InTlMg₂H₆ (space group P4/mmm) | PET-OMat-S (machine-learned potential) | volume of the unit cell 259.6 Å³ | number of formula units Z 2